Simulation summary

orthorhombic InGaS3 in Cmc21, hole transport / r²SCAN+SOC / thermopower at room temperature for a doping level of 1e+18 cm⁻³ 655 μV K⁻¹ / thermopower at room temperature for a doping level of 1e+19 cm⁻³ 457 μV K⁻¹ / thermopower at room temperature for a doping level of 1e+20 cm⁻³ 264 μV K⁻¹ / thermopower at room temperature for a doping level of 1e+21 cm⁻³ 99 μV K⁻¹
LaAmN2 in R-3m / HSE / calculated electronic band gap 0.00 eV
sinoite (Si2N2O), vacancy–fluorine defect pair (V_Si–F_O) / r²SCAN (remark: the host may rearrange around F_O–v_Si(+1); v_Si can rearrange into a lower defect) / pair binding energy for F_O (q = +1) + V_Si (q = 0) ⇌ (F_O–V_Si) (q = +1) (positive if bound) 3.39 eV
rhombohedral Cs2LiScCl6 in R-3m, chlorine self-interstitial (Cl_i), in the growth that favours it most / r²SCAN+rVV10 with HSE06 band edges / midgap formation energy 2.01 eV
orthorhombic SnSeCNF in Pnma / r²SCAN+rVV10 (remark: doubtful) / reciprocal of the direction-averaged inverse hole effective mass 1.060 mₑ
Sc2NiRh in Fm-3m / r²SCAN / absorption cross section per unit volume of a small sphere in water from 400 to 700 nm 21 μm²/μm³ / absorption cross section per unit volume of a small sphere in water from 700 to 1350 nm 8.1 μm²/μm³
YHAt2 in P63/mmc / r²SCAN+rVV10 / m_e* (∥ ab) 1.1 mₑ / electron effective mass along the c axis 0.40 mₑ
melt-quenched amorphous Ge49Sb18Se33 (at.%) / r²SCAN with HSE06's shift (remark: a learned potential made the glass) / refractive index (1550 nm) 4.435
Ti2ZnO in Cmcm / GGA-PBEsol / electronic density of states near the Fermi level (within about 0.4 eV) 0.701 states/eV per atom
CuFe2IO6 in R3 / GGA-PBEsol / min. optical phonon freq. at Γ (imag. as negative) 59.04 1/cm
orthorhombic TlFe2S2(150) slab in Cmcm, S-terminated, with TlFe2 beneath, from the bulk band edges / r²SCAN / surface IP 4.03 eV
monoclinic Sr6Y2Ga4O15 in C2, magnesium-on-gallium substitution (Mg_Ga), site 4c at 0.19 0.07 0.76, in the growth that favours it most / r²SCAN with HSE06 band edges / ΔE_f(q = +1) with the Fermi energy at the VBM 1.03 eV / ΔE_f(q = 0) with the Fermi energy at the VBM 1.85 eV / ΔE_f(q = -1) with the Fermi energy at the VBM 2.90 eV